Within r²SCAN, Li₈In₃ in R-3m is found to have a unit cell volume (hexagonal axes) of 606.5 Å³, a number of formula units Z of 3 and a volume per atom of 18.38 Å³.

CoNi3In2 in Cm was studied in PBEsol, where its volume of the unit cell equals 324.4 Å³ and its number of atoms in the cell equals 24.

Ti₂TaCo₃ in Cm was studied in PET-OMat-S (machine-learned potential), where its unit cell volume equals 328.1 Å³ and its number of formula units Z equals 4.

Within PBEsol, Nb₄AlN₃ in P6₃/mmc is found to have a unit cell volume (16 atoms) of 195.3 Å³.

TaWMo in I4mm was studied in PET-OMAD-S (machine-learned potential), where its conventional cell volume (6 atoms) equals 96.84 Å³.

Mo₆AgSe₈ in R-3 was studied in HSE06, where its cell volume V (hexagonal axes) equals 942.5 Å³ and its number of formula units Z equals 3.

Within MACE-MPA-0 (machine-learned potential), Ti3Pb in Cmcm is found to have a unit cell volume (16 atoms) of 297.7 Å³.

Within r²SCAN, Cd2Sn2SiO8 in C2/m is found to have a volume of the conventional unit cell (26 atoms) of 335.2 Å³.

Na₂TaNbO₆ in Imm2 was studied in r²SCAN, where its conventional cell volume equals 247.3 Å³ and its number of formula units Z equals 2.

CaMn₂P₂ in P-3m1 was studied in HSE06 (remark: doubtful: it relaxed to a cell whose proportions differ from the given one's by over 8%), where its cell volume (Z = 1) equals 105.4 Å³ and its volume per atom equals 21.07 Å³.

Within optB86b-vdW, CrW₃C₂N₂ in P-6m2 is found to have a volume of the unit cell (Z = 1) of 78.76 Å³.

Fe₂PtPd in Pmmm was studied in MACE-MPA-0 (machine-learned potential), where its conventional cell volume equals 56.29 Å³ and its number of atoms in the cell equals 4.

Within r²SCAN, ErCu2P2 in P-3m1 is found to have a volume of the conventional unit cell of 82.40 Å³, a number of formula units Z of 1 and a volume per atom of 16.48 Å³.

Within r2SCAN+rVV10, (CNCl)₃(CCl₄) in R3 is found to have a unit cell volume (hexagonal axes, 42 atoms) of 1091 Å³ and a volume per atom of 25.98 Å³.

Nb₄SnC₂P in P-6m2 was studied in PBEsol, where its unit cell volume (8 atoms) equals 115.5 Å³.

Within PET-OMAD-S (machine-learned potential), Nb₆GaPt in Pm-3 is found to have a cell volume (Z = 1) of 134.9 Å³.

Within r²SCAN, CuSc3O6 in Ibca is found to have a cell volume V of 924.8 Å³, a number of atoms in the cell of 80 and a volume per atom of 11.56 Å³.

W2ReS4Se2 in Cm was studied in rev-vdW-DF2, where its cell volume (18 atoms) equals 335.4 Å³.

Within r²SCAN, KSr₂Ni₂Ir₄Ge₂Si₂As₂ in I4/mmm is found to have a volume of the unit cell (30 atoms) of 575.1 Å³.

Within r²SCAN, TiMo₂Ru in I4/mmm is found to have a volume of the unit cell (Z = 4) of 241.4 Å³ and a volume per atom of 15.09 Å³.

L12 Ni₃Pd was studied in r²SCAN, where its unit-cell volume (4 atoms) equals 46.96 Å³.

CaZn5 in P6/mmm was studied in PBE+D3(BJ), where its cell volume V equals 100.1 Å³ and its number of formula units Z equals 1.

Within HSE12s, SrPdGa₄ in Cmcm is found to have a cell volume (24 atoms) of 475.2 Å³ and a volume per atom of 19.80 Å³.

LuAm2TaO6 in P21/c was studied in r²SCAN, where its unit cell volume equals 274.0 Å³, its number of atoms in the cell equals 20 and its volume per atom equals 13.70 Å³.

Within r²SCAN, K7CuF9 in C2/m is found to have a conventional cell volume of 612.7 Å³ and a number of formula units Z of 2.

Within PBEsol, Sm6O6TeS2 in P-31m is found to have a volume of the unit cell of 268.7 Å³ and a number of atoms in the cell of 15.

Within OFR2, ScNi₄Zn in F-43m is found to have a unit cell volume (Z = 4) of 296.3 Å³.

ZrCo₅ in P6/mmm was studied in r²SCAN, where its cell volume (Z = 1) equals 77.40 Å³.

Within r2SCAN+rVV10, YAsO₃ in P2₁/c is found to have a cell volume of 263.2 Å³ and a number of formula units Z of 4.

orthorhombic GeS in Pnma was studied in rev-vdW-DF2, where its unit-cell volume equals 167.3 Å³ and its number of atoms in the cell equals 8.

Within TM, TiNi4Cu in F-43m is found to have a conventional cell volume of 277.2 Å³ and a number of formula units Z of 4.

YScCS in R3m was studied in MACE-MPA-0 (machine-learned potential), where its unit cell volume (hexagonal axes) equals 205.2 Å³ and its number of atoms in the cell equals 12.